Simulation summary

crystal, space group, method, theoretical absorption onset relative to the band gap [eV], direct absorption onset at α = 10 μm⁻¹ [eV], direct optical absorption coefficient α at λ = 589 nm [per μm], theoretical maximum power conversion efficiency of a 0.5 μm thick solar cell from direct absorption [%]
C14H14O5, "P-1, #2", r²SCAN+rVV10 shifted to the HSE06 gap, 0.00, 2.85, 0.00, 6.3
B4Mn3O12Y, "R3, #146", r²SCAN+U shifted to the HSE06 gap, 0.25, 2.94, 0.00, 7.3